Q: What does r2SCAN+rVV10 give for trigonal K3NaP2O6F2 (P-3m1)?
A: The lowest optical vibration at Γ is 64 cm⁻¹ and the highest vibration at Γ, with the longitudinal shift is 1227 cm⁻¹.

Q: What does r²SCAN give for monoclinic Ir2SbAsTe2 (P2_1)?
A: The energy above competing phases is 25 meV/atom.

Task: estimate the GGA-PBEsol result for tetragonal YNi2B2C (I4/mmm).
Answer: volume 10.6 Å³ per atom

Task: estimate the MACE-MPA-0 (machine-learned potential) result for SrGaSnH (P3m1).
Answer: energy of formation -0.49 eV per atom